Crystal, Space group, System, Functional, Substitution energy [eV]
Sc3MnS6, R3, "La substituting for Sc (site 1 of 3), 1 in 9", DFT (r2SCAN), -0.35
Ti3TaC2 (titanium tantalum carbide), "P63/mmc, No. 194", "P_{C} defect, 1 of 16 replaced", SevenNet-0 (machine-learned potential), 0.52